Simulation summary

compound	space group	theory	result
trigonal GaAl2Sb3	P3m1, no. 156	HSE06 hybrid DFT	unit cell volume (Z = 2) 350.1 Å³; volume per atom 29.17 Å³
orthorhombic Mo2PtRh	Cmmm, no. 65	HISS	unit cell volume (8 atoms) 115.5 Å³; volume per atom 14.44 Å³
orthorhombic CeNd2Os2	Immm, no. 71	r2SCAN meta-GGA	volume of the conventional unit cell (Z = 2) 240.5 Å³
tetragonal Ba2Pd4Ge3Bi	P-4m2, no. 115	r2SCAN meta-GGA	unit cell volume (Z = 1) 223.8 Å³
monoclinic FrNaSO4	P2_1/m, no. 11	r2SCAN meta-GGA	conventional cell volume (14 atoms) 252.0 Å³
3R-CaSi2	R-3m	GGA-PBEsol	cell volume (hexagonal axes, Z = 3) 196.9 Å³; volume per atom 21.88 Å³
tetragonal Sr2TiSnO6	P4/mmm, no. 123	MACE-MPA-0 (machine-learned potential)	unit cell volume (Z = 1) 130.1 Å³; volume per atom 13.01 Å³
hexagonal BaAs	P6_3/mmc, no. 194	GGA-PBEsol	unit cell volume (4 atoms) 135.9 Å³
trigonal TaNbS2Se2	P3m1, no. 156	HSE06+D3(BJ)	volume of the unit cell 116.4 Å³; number of formula units Z 1; volume per atom 19.40 Å³
tetragonal V2Re	I4/mmm, no. 139	r2SCAN meta-GGA	unit cell volume 81.24 Å³; number of formula units Z 2
BaCa2Ga2Al3	P63/mmc	r2SCAN+rVV10	conventional cell volume 383.8 Å³; number of formula units Z 2
LiMoO2(PO4)	Pna21	r2SCAN meta-GGA	cell volume (36 atoms) 386.3 Å³
cubic Cr6InP	Pm-3, no. 200	HSE06 hybrid DFT	cell volume V 97.81 Å³; number of atoms in the cell 8
LiGaSe2	Pna21	r2SCAN+D4	volume of the unit cell (Z = 4) 369.3 Å³; volume per atom 23.08 Å³
δ-NbN	-	DFT-LDA	volume of the conventional unit cell (Z = 4) 84.75 Å³
monoclinic Al4PN3	Cm, no. 8	optB88-vdW	cell volume V (Z = 2) 208.6 Å³; volume per atom 13.04 Å³